LuScInF7 (space group Immm)
functional: B3LYP
computed electronic band gap: 5.5 eV

β-silicon nitride, P at the Si position paired with antisite Si on the N sublattice
functional: DFT-HSE06
remark: P_Si–Si_N(0) can rearrange into a lower defect; P_Si–Si_N can rearrange into a lower defect
pair binding energy (positive means attraction) for neutral defects: 4.76 eV

TbPt2Si (space group Pnma)
functional: DFT-r2SCAN
closest Pt–Si contact distance: 2.47 Å
closest Tb–Si contact distance: 2.97 Å

Rb2CaCdBr6 (space group P2_1/c)
functional: r²SCAN+rVV10
unsigned quadrupole coupling constant (QCC) of Ca: 0.256 MHz
highest-frequency Ca NQR line: 0.052 MHz
electric field gradient V_zz at Cd: 0.67 ×10²¹ V/m²
quadrupole asymmetry parameter for cadmium: 0.76

Mo2Zn3Ga (space group P63/mmc)
functional: DFT-r2SCAN
mass per unit volume: 9.14 g/cm3
decomposition energy (negative if stable): 82 meV per atom
cohesive energy of the solid: 3.12 eV per atom
total density of states (TDOS) at E_F: 0.38 per eV per atom

Ba3Ru4Ga4 (space group I-43m)
functional: DFT-r2SCAN
11 component of the elastic stiffness tensor in Voigt notation: 93.0 GPa
12 component of the elastic stiffness tensor in Voigt notation: 59.6 GPa
44 component of the elastic stiffness tensor in Voigt notation: 35.3 GPa

Na3Si3N5 (space group Cm)
functional: DFT-HSE06
computed E_g^dir: 4.06 eV
mass per unit volume: 2.94 g/cm3
decomposition energy (negative if stable): 71 meV per atom

Y2NiGa2 (space group C2/m)
functional: DFT-r2SCAN
reflectivity at 450 nm: 43 %
reflectivity at 550 nm: 49 %
reflectivity at 633 nm: 52 %
reflectivity at 650 nm: 54 %